Crystal  Space group  Theory  Result
silicon(IV) selenide  No. 33  r2SCAN  unit cell volume 315.0 Å³; number of atoms in the cell 12
Nb4WN3H2  P-6m2  r2SCAN  unit cell volume 102.7 Å³; number of formula units Z 1
UWO6  R-3  HSE06+D3  unit cell volume (hexagonal axes) 340.3 Å³; number of atoms in the cell 24; volume per atom 14.18 Å³
titanium tungsten oxide TiWO5  No. 25  PBE  unit cell volume 189.1 Å³; number of atoms in the cell 14; volume per atom 13.51 Å³
AgBS2  No. 161  r²SCAN+rVV10  unit cell volume (hexagonal axes) 1311 Å³; number of atoms in the cell 72
lead zinc tin telluride PbZnSnTe3  No. 44  r2SCAN  unit cell volume 364.8 Å³; number of atoms in the cell 12; volume per atom 30.40 Å³
A15 Cr3Pt  -  optB86b-vdW  unit cell volume 99.63 Å³; number of atoms in the cell 8; volume per atom 12.45 Å³
Mg2Hg3SeTe4  Imm2  PBEsol  unit cell volume 658.7 Å³; number of atoms in the cell 20
MgCoGe2O6  C2/c  r²SCAN+U  unit cell volume 439.2 Å³; number of formula units Z 4
MgCu4Sn  F-43m  PBE  unit cell volume 356.0 Å³; number of atoms in the cell 24
PtCuAl2  Fm-3m  PBEsol  unit cell volume 218.1 Å³; number of formula units Z 4
intermetallic Ca2AuAg  No. 123  r2SCAN  unit cell volume 96.73 Å³; number of atoms in the cell 4